Calculated properties

crystal & space group & functional & conventional cell volume [Å³] & number of formula units Z \\
\hline
orthorhombic ruthenium monoboride & Pmma & DFT-r2SCAN & 40.88 & 2 \\